{"formula": "Ir2 Nb1 Ti1", "sg": "No. 123", "xc": "PBEsol+DMFT at 600 K with a fixed double counting, paramagnetic", "DMFT-calculated electronic gap of the paramagnet [eV]": 0.0, "DMFT quasiparticle mass enhancement m*/mb": 1.10, "γ_DMFT per f.u. [mJ/(mol K²)]": 3.7, "largest DMFT instantaneous local moment m_inst along the spin quantisation axis [μB]": 1.71, "maximum persistent local moment μ_loc (one Cartesian component, paramagnetic DMFT) [μB]": 0.00}
{"formula": "Pu1 Sb2(110)", "sg": "No. 64", "case": "6.5 Å thick", "xc": "PBEsol+SOC", "DOS within ~0.4 eV of EF [states/eV per atom]": 2.038, "maximum local spin moment [μB]": 4.764, "largest absolute orbital contribution to an atom's magnetic moment [μB]": 2.891}